With r2SCAN, we obtain for orthorhombic Y3GeC [Pnma, orthorhombic] an Y 4d partial density of states at the Fermi level per eV per Y atom of 0.60, a Ge 4s partial density of states at the Fermi level per eV per Ge atom of 0.016, a Ge 4p partial density of states at the Fermi level per eV per Ge atom of 0.14 and a C 2p partial density of states at the Fermi level per eV per C atom of 0.085. With r2SCAN, we obtain for orthorhombic Pd4Ca5 [Pnma, orthorhombic] a Ca 3d partial density of states at the Fermi level per eV per Ca atom of 0.30 and a Pd 4d partial density of states at the Fermi level per eV per Pd atom of 0.075. With r2SCAN, we obtain for tetragonal Au4Cu15Pt [P4/mmm, tetragonal] a Pt 5d partial density of states at the Fermi level per eV per Pt atom of 0.20, a Cu 3d partial density of states at the Fermi level per eV per Cu atom of 0.077 and an Au 5d partial density of states at the Fermi level per eV per Au atom of 0.060. With r2SCAN, we obtain for rhombohedral Co3VHf2 [R-3m, rhombohedral] a Hf 5d partial density of states at the Fermi level per eV per Hf atom of 0.70, a V 3d partial density of states at the Fermi level per eV per V atom of 0.93 and a Co 3d partial density of states at the Fermi level per eV per Co atom of 0.71. Calculations on Sr2Au7Sn [P-4m2] with r2SCAN yield a Sr 4d partial density of states at the Fermi level per eV per Sr atom of 0.25, an Au 5d partial density of states at the Fermi level per eV per Au atom of 0.070, a Sn 5s partial density of states at the Fermi level per eV per Sn atom of 0.049 and a Sn 5p partial density of states at the Fermi level per eV per Sn atom of 0.53. Calculations on orthorhombic PdCu2Si [Cmcm, orthorhombic] with r2SCAN yield a Cu 3d partial density of states at the Fermi level per eV per Cu atom of 0.090, a Pd 4d partial density of states at the Fermi level per eV per Pd atom of 0.18 and a Si 3p partial density of states at the Fermi level per eV per Si atom of 0.34. With r2SCAN, we obtain for orthorhombic PtRuHf2 [Cmcm, orthorhombic] a Hf 5d partial density of states at the Fermi level per eV per Hf atom of 0.24, a Ru 4d partial density of states at the Fermi level per eV per Ru atom of 0.17 and a Pt 5d partial density of states at the Fermi level per eV per Pt atom of 0.087. Calculations on Ba2NiCuP2 [P-6m2] with r2SCAN yield a Ba 5d partial density of states at the Fermi level per eV per Ba atom of 0.13, a Ni 3d partial density of states at the Fermi level per eV per Ni atom of 0.76, a Cu 3d partial density of states at the Fermi level per eV per Cu atom of 0.13 and a P 3p partial density of states at the Fermi level per eV per P atom of 0.34. With r2SCAN, we obtain for orthorhombic MnFeP [Pnma] a Mn 3d partial density of states at the Fermi level per eV per Mn atom of 0.16, a Fe 3d partial density of states at the Fermi level per eV per Fe atom of 0.30 and a P 3p partial density of states at the Fermi level per eV per P atom of 0.060. With r2SCAN, we obtain for tetragonal Pt3Ir [P4/nmm, tetragonal] an Ir 5d partial density of states at the Fermi level per eV per Ir atom of 1.17 and a Pt 5d partial density of states at the Fermi level per eV per Pt atom of 1.45. Calculations on tetragonal SnRh2Sc [I4/mmm, tetragonal] with r2SCAN yield a Sc 3d partial density of states at the Fermi level per eV per Sc atom of 0.27, a Rh 4d partial density of states at the Fermi level per eV per Rh atom of 0.28, a Sn 5s partial density of states at the Fermi level per eV per Sn atom of 0.017 and a Sn 5p partial density of states at the Fermi level per eV per Sn atom of 0.24. With r2SCAN, we obtain for tetragonal CrNiN2 [I-42d, tetragonal] a Ni 3d partial density of states at the Fermi level per eV per Ni atom of 0.42, a Cr 3d partial density of states at the Fermi level per eV per Cr atom of 0.36 and a N 2p partial density of states at the Fermi level per eV per N atom of 0.12.